Calculated properties

At the r²SCAN level, Fe3Mn4Ta (No. 164) shows a ρ of 8.76 g/cm^3, a cohesive energy of 4.30 eV atom⁻¹ and a total DOS at the Fermi energy of 0.75 per eV per atom.
At the r²SCAN level, Li2Si3C3 (No. 156) shows a volume per atom of 12.0 Å^3/atom.
At the LDA level, TaCu2Ga (Fm-3m) shows a ΔEf of 0.07 eV atom⁻¹.
At the r2SCAN+rVV10 level, ordered Rb0.5K1.5PdC2 (No. 6) shows an incompressibility of 38 GPa.
At the r²SCAN level, InCaCl3 (No. 63) shows a volume per atom of 28.6 Å^3/atom.
At the GGA-PBEsol level, HfWTiC3 (P3m1) shows a ΔEf of -0.65 eV atom⁻¹.
At the LDA level, InBN2 (No. 115) (remark: doubtful) shows a low-frequency dielectric constant of 16.5.
According to a fit to the RPA's screening (on r2SCAN's bands), KBr2Cl (No. 11) has an inverse screening length μ of 1.06 Å⁻¹.